Computed values

At the r2SCAN+rVV10 level, R-3m Sr2NI(10-14) on I-42m Cu2HgSiTe4(110) shows a work of separation (WoS) of 0.616 J/m^2, a d_min (film–substrate) of 1.85 Å and an interfacial dipole energy of -1.60 eV.
According to r2SCAN+rVV10, a film of TiW(111) [Fd-3m] [bcc (111)] on SrMg(111) [Pm-3m] has a work of separation (WoS) of 2.65 J/m^2, a d_min (film–substrate) of 2.63 Å and a contact potential across the interface of 1.47 eV.
According to r2SCAN+rVV10, R-3m Bi3Se4(0001) on P63mc BeO(10-10) (remark: this method failed a lab check: work of separation) has a work of separation (WoS) of 0.29 J/m^2.
At the r2SCAN+rVV10 level, a film of Cu2SiSe3(010) [Cc] on Na3PaF8(110) [I4/mmm] shows a work of separation (WoS) of 0.675 J/m^2, a d_min (film–substrate) of 1.63 Å and an interfacial dipole energy of 1.38 eV.
According to r2SCAN+rVV10, a CuAu(101) coating on Ta2O5(111) (B-type pentoxide structure) (remark: this method failed a lab check: a work of adhesion's change between two substrates) has an interfacial cleavage energy of 0.700 J/m^2, an adhesion work (no more than twice the surface energy of the metal) of 0.700 J/m^2 and an angle of contact of 120 degrees.
According to r2SCAN+rVV10, F-43m ZnS(111)A on R-3m YOF(0001) has a work of separation (WoS) of 0.689 J/m^2, a d_min (film–substrate) of 2.16 Å and an interfacial dipole energy of 0.554 eV.
At the r2SCAN+rVV10 level, a film of MgF2(100) [P42/mnm] on KLuS2(10-11) [R-3m] shows a work of separation (WoS) of 0.673 J/m^2, a d_min (film–substrate) of 2.12 Å and an interfacial dipole energy of 0.922 eV.
According to r2SCAN+rVV10, Pnma NiSi(001) on P42/nmc ZrO2(001) (remark: this method failed a lab check: work of separation) has a work of separation (WoS) of 1.60 J/m^2.
At the r2SCAN+rVV10 level, a film of Pt(111) [Fm-3m] on CdSe(11-20) [P63mc], fit 4 (remark: this method failed a lab check: work of separation) shows a work of separation (WoS) of 1.57 J/m^2.
At the r2SCAN+rVV10 level, a film of LaSeF(0001) [P63/mmc] on Al2O3(0001) [R-3c] shows a work of separation (WoS) of 1.36 J/m^2, a d_min (film–substrate) of 1.73 Å and an interfacial dipole energy of -0.712 eV.
At the r2SCAN+rVV10 level, a film of HoAs(100) [Fm-3m] on BaSrTi2O6(110) [I4mm] [perovskite (100)] (remark: this method failed a lab check: work of separation) shows a work of separation (WoS) of 2.03 J/m^2.
At the r2SCAN+rVV10 level, a film of TbMg(110) [Pm-3m] on YMg(110) [Pm-3m] shows a work of separation (WoS) of 2.25 J/m^2, a d_min (film–substrate) of 3.28 Å and a contact potential across the interface of -0.0586 eV.